Computed values

| Compound | Space group | Case | Method | Remark | Result |
|---|---|---|---|---|---|
| HgGeF6 | P42/m | carriers: electrons | DFT-HSE06 | - | min[E_CB2(k) − E_CB1(k)] for k near the CBM (HSE06) 1.99 eV; minimum vertical separation between the two lowest conduction bands near the CBM (HSE06, up to 5 eV) 1.99 eV |
| InGaO3 | No. 148 | carriers: electrons | DFT-HSE06 | or more | min[E_CB2(k) − E_CB1(k)] for k near the CBM (HSE06) 3 eV |